Simulation summary

hybrid DFT (HSE06) predicts that Li2ZnGeS4 [I-42m, tetragonal] has a volume of the unit cell (Z = 2) of 316.3 Å³.
PET-MAD-S 1.6 (machine-learned potential) gives PbSnO3 [P4mm, tetragonal] a unit cell volume (Z = 1) of 68.93 Å³.
r²SCAN+rVV10 gives Rb4RhTeCl12 [P4/mmm, tetragonal] a unit-cell volume (18 atoms) of 490.9 Å³.
BEEF-vdW predicts that NpRh2Ge2 [I4/mmm, tetragonal] (remark: doubtful: the cell isn't fully relaxed) has a volume of the conventional unit cell (10 atoms) of 182.7 Å³.
r²SCAN+rVV10 gives Nb5Te8 [P312] a unit cell volume of 1006 Å³ and a number of formula units Z of 3.
DFT (PBEsol) gives ZnSiO3 [R3c, rhombohedral] a conventional cell volume (hexagonal axes, 30 atoms) of 253.1 Å³ and a volume per atom of 8.438 Å³.
DFT (PBEsol) gives ordered BaTe0.25Se0.75 [Im-3m, cubic] a volume of the unit cell (16 atoms) of 510.5 Å³ and a volume per atom of 31.91 Å³.
DFT (r2SCAN) predicts that ScZr2NbGa2 [P-3m1, trigonal] has a volume of the unit cell (6 atoms) of 115.4 Å³.
PET-OMAD-S (machine-learned potential) predicts that Nb7Ni6 [R-3m, rhombohedral] has a conventional cell volume (hexagonal axes, Z = 3) of 548.5 Å³.
DFT (r2SCAN) predicts that Cs2Ni3S4 [Fmmm] has a unit cell volume of 883.6 Å³ and a number of formula units Z of 4.
DFT (PBEsol) gives AuCu3-type ThSn3 a unit cell volume of 103.2 Å³ and a number of formula units Z of 1.
vdW-DF3-opt1 gives Sc2Ni8AlIn [Immm, orthorhombic] a volume of the conventional unit cell of 324.8 Å³ and a number of formula units Z of 2.
AFQMC gives zinc-blende BeS [F-43m] a volume of the unit cell of 114.7 Å³ and a number of formula units Z of 4.
DFT (r2SCAN) predicts that Ba8IrPt2In [P2/m, monoclinic] has a cell volume (12 atoms) of 556.6 Å³.
rev-vdW-DF2 predicts that Bi4As4Se8Te3S [Pm] has a unit cell volume (20 atoms) of 542.8 Å³.
DFT (r2SCAN) predicts that ScPtCu2 [P4/mmm] has a unit cell volume of 58.52 Å³, a number of formula units Z of 1 and a volume per atom of 14.63 Å³.
r²SCAN+D4 gives Zn6S5Te [Cm] a volume of the conventional unit cell of 497.0 Å³ and a number of atoms in the cell of 24.
DFT (LDA) predicts that chalcopyrite MgSiP2 has a conventional cell volume (16 atoms) of 324.2 Å³.
HSEsol predicts that Ca4LaO(BO3)3 [Cm, monoclinic] has a unit cell volume (Z = 2) of 454.3 Å³.
DFT (PBEsol) predicts that Cu2Ge4SbAs5 [Cm, monoclinic] has a unit-cell volume of 547.1 Å³ and a number of formula units Z of 2.
MACE-MPA-0 (machine-learned potential) gives FePdNi2 [P4/mmm, tetragonal] a unit cell volume of 49.93 Å³, a number of formula units Z of 1 and a volume per atom of 12.48 Å³.
DFT (PBE) gives Laves phase KBi2 a unit-cell volume of 889.8 Å³ and a number of atoms in the cell of 24.
DFT (r2SCAN) gives HfTi3C3Si [R3m, rhombohedral] a unit cell volume (hexagonal axes, 24 atoms) of 294.7 Å³.
PBE+U predicts that Cs2CoP2O7 [P-421m, tetragonal] has a volume of the unit cell of 428.9 Å³, a number of formula units Z of 2 and a volume per atom of 17.87 Å³.
WC gives L12 Fe3Ni a cell volume (Z = 1) of 42.80 Å³.
hybrid DFT (HSE06) predicts that Nb5In [P4/mmm] has a unit-cell volume (Z = 1) of 110.6 Å³ and a volume per atom of 18.44 Å³.
hybrid DFT (HSE06) gives Li2PdGa [F-43m, cubic] a unit cell volume (16 atoms) of 222.8 Å³ and a volume per atom of 13.92 Å³.
r²SCAN+U gives BaBe2VF8 [R-3] a unit cell volume (hexagonal axes) of 437.8 Å³ and a number of atoms in the cell of 36.
DFT (PBEsol) gives SrSn [Cmcm, orthorhombic] a volume of the conventional unit cell of 269.1 Å³ and a number of formula units Z of 4.
SevenNet-0 (machine-learned potential) predicts that MgAlLuO4 [I4mm, tetragonal] has a unit-cell volume of 155.4 Å³ and a number of formula units Z of 2.
PET-OMAD-S+D3(BJ) (machine-learned potential) predicts that GaAlSb2 [P3m1, trigonal] has a cell volume V of 111.3 Å³ and a number of formula units Z of 1.
hybrid DFT (HSE06) predicts that TaAsP [P-1, triclinic] has a volume of the unit cell of 101.1 Å³ and a number of formula units Z of 2.